Simulation summary

* BaLaAuTe2Se (Cmcm, orthorhombic), hole-type charge carriers: HSE06+SOC maximum S²σ/τ at 300 K for abs(S) ≥ 100 μV/K 3.3 ×10¹⁰ W/(m K² s)
* Ag3HfBr2F6 (C2/m, monoclinic): DFT-r2SCAN plasma frequency ω_p 1.07 eV, Fermi-surface rms average of v_F 1.53 ×10⁵ m/s, product of resistivity and mean free path 72.3 ×10⁻¹⁶ Ω m², lowest free-carrier plasma energy 0.70 eV, highest plasma frequency ω_p in any direction 1.37 eV, ρλ product along the best axis 46.9 ×10⁻¹⁶ Ω m²
* NaTl3Np3S8 (R-3m, rhombohedral): r2SCAN+rVV10 formation energy relative to the convex hull 72 meV per atom, energy of cohesion 4.52 eV atom⁻¹, D_calc 6.51 g/cm3, formation energy with SOC -1.316 eV atom⁻¹
* GdRh2 (Fd-3m): DFT-HSE06 a-axis lattice constant 7.508 Å; vs measured: a = 7.514 Å (MgCu2 type, Gd-rich sample)
* MnRuCoGa (F-43m), (110) surface, 4.1 Å film: DFT-PBEsol density of states N(E) averaged over approximately E_F ± 0.2 eV 1.130 states/eV per atom, DOS spin polarization near E_F 46.04 %, highest spin magnetic moment among all atomic sites 2.876 μ_B
* CaLa2Pd2 (P4/mbm, tetragonal), (100) surface plane, 11.9 Å thick film: DFT-r2SCAN density of states N(E) averaged over approximately E_F ± 0.2 eV 0.944 states/eV per atom
* CaYPd2Ga2 (P-3m1, trigonal): DFT-r2SCAN (remark: metallic, and in good metals electrons carry most of the heat) Pugh's ratio B/G 2.92, P-wave velocity V_P 4.07 km/s, transverse speed of sound 1.97 km/s, average sound velocity 2.22 km/s, Debye temperature T_D 240 K, minimum lattice thermal conductivity κ_min 0.59 W/m-K
* Sr2Nb2O7 (Cmc21), neutral Nb vacancy, site 4a at 0 0.34 0.47, Nb-rich: DFT-r2SCAN unrelaxed defect formation energy 19.20 eV, total magnetic moment change ΔM 1 μ_B
* CuMgGeO4 (Imma): r2SCAN+U Weiss temperature 37 K
* Mn2Ga2Se5, isolated sheet, bilayer, parallel stacking, Se over Se: DFT-r2SCAN density of states N(E) averaged over approximately E_F ± 0.2 eV 0.054 states/eV per atom, highest spin magnetic moment among all atomic sites 4.525 μ_B
* Na4CaSi2Te6 (C2, monoclinic): r2SCAN+rVV10 m_h* (∥ b) 1.2 m_e, hole effective mass m_h* at 9° from the (100) normal 2.1 m_e, hole eff. mass (9° from c) 4.6 m_e
* HgZnTe2 (Pmc21): DFT-r2SCAN E_form -0.37 eV atom⁻¹
* Pb2(CN2)Br2 (C2/m, monoclinic): r2SCAN+rVV10 E_form -0.47 eV atom⁻¹
* Rb2KPbF8 (P2/m): DFT-r2SCAN average volume per atom 19.6 A^3/atom
* alpha-quartz SiO2 (P3221, trigonal), boron–nitrogen defect pair (B_Si–N_O): DFT-HSE06 binding energy of the complex for Fermi energy at mid-gap (positive if bound) 0.08 eV, binding energy of the complex for Fermi energy at the conduction band edge (positive if bound) -1.77 eV, binding energy of the complex for neutral defects (positive if bound) 1.73 eV
* Cl interstitial at the interface between TiN(111) and 4H-SiC(0001), 2D concentration of 3.05×10¹⁴ atoms per cm²: DFT-HSE06 (remark: the contact is strongly strained; a lone dopant may differ; an idealized interface; the same calculation in r2SCAN failed its lab check on Si and Ge) relative energy of the interstitial in the interior of 4H-SiC (main interface site = 0) 1.85 eV, energy change on moving from the main interface site to an interstitial site in the interface 0.00 eV, interstitial energy in the TiN interior with respect to the main interface site 0.65 eV
* Cs2Y2PaSe6 (C2/m): r2SCAN+rVV10 EFG tensor eigenvalue V_zz for Cs -11.3 ×10²¹ V/m², η_Q(Cs) 0.04, absolute value of the nuclear quadrupole coupling constant of cesium 0.938 MHz, position of the highest-frequency peak in the cesium NQR spectrum 0.201 MHz, EFG tensor eigenvalue V_zz for Y 1.47 ×10²¹ V/m², η_Q(Y) 0.14
* Ba16Cu32O31Se (Imm2, orthorhombic): DFT-HSE06 calculated bandgap energy 2.61 eV
* CdP2 (I4122, tetragonal): DFT-r2SCAN one-dimensional rms displacement of Cd atoms at 298 K 0.119 Å, one-dimensional rms displacement of P atoms at 298 K 0.091 Å
* YSc2S3 (P-3m1, trigonal), -3% [11-20] uniaxial strain: MACE-MPA-0 (machine-learned potential) average volume per atom 18.6 A^3/atom
* Nb2Ru5GaSi2 (P4/mbm, tetragonal): DFT-r2SCAN ε_2 at 0.5 eV excluding the intraband (Drude) term 14, ε_2 at 0.75 eV excluding the intraband (Drude) term 25, ε_2 at 1 eV excluding the intraband (Drude) term 29, ε_2 at 1.25 eV excluding the intraband (Drude) term 29, ε_2 at 1.5 eV excluding the intraband (Drude) term 33, ε_2 at 2 eV excluding the intraband (Drude) term 24
* CaCdSn2Se4 (P2/m, monoclinic), indium-for-cadmium substitution: DFT-HSE06 E(1+/0) - E_VBM 0.27 eV, E_CBM - E(1+/0) 0.00 eV
* Na4LiCe3O8 (R-3m, rhombohedral): r2SCAN+U calculated energy gap E_g in the insulating spin channel 3.46 eV
* Y6As3TeS2 (C2/m, monoclinic): DFT-r2SCAN ρλ along the worst axis 25.5 ×10⁻¹⁶ Ω m²
* trirutile CuTa2O6: DFT-r2SCAN mean Cu Bader volume 8.9 Å^3, mean Ta Bader volume 9.0 Å^3, mean O Bader volume 12.6 Å^3
* AuInTe2 (I-42m, tetragonal): r2SCAN and r2SCAN+rVV10 (remark: signs depend on the cell's orientation) electronic EO coefficient r41^el 3.60 pm/V, electronic EO coefficient r63^el 3.14 pm/V
* SnPt3S8 (P-3m1): rVV10 lowest ω_opt(Γ) (< 0 if imaginary) 23.69 cm^-1
* HgCdS2 (Cm, monoclinic): DFT-r2SCAN D_calc 6.091 g/cm3, mean nearest-neighbour (NN) spacing 2.549 Å, a-axis lattice constant 13.85 Å, lattice parameter b 4.179 Å, length of lattice vector c 7.217 Å, conventional-cell β 100.1 degrees
* MnP4O12 (P21/c, monoclinic): r2SCAN+U average QTAIM charge of Mn 2.19 e, average QTAIM charge of P 3.89 e, average QTAIM charge of O -1.48 e
* YbPd3 (Pm-3m): DFT-r2SCAN ε_2 at 3 eV excluding the intraband (Drude) term 17, ε_2 at 5 eV excluding the intraband (Drude) term 11
* V5Ru6Pd (Immm, orthorhombic), 99Ru nuclear gamma resonance (NGR) spectrum: DFT-r2SCAN mean isomer shift δ with respect to metallic ruthenium 0.01 mm/s
* Ba3Y4O9 (R3, rhombohedral), biaxially strained by +1% in the (10-10) plane: DFT-PBEsol m_h* (harmonic average over directions) 1.248 m_e, energy difference ΔE with respect to the unstrained lattice 1.803 meV per atom, avg. in-plane stress (+ = tension) 1.903 GPa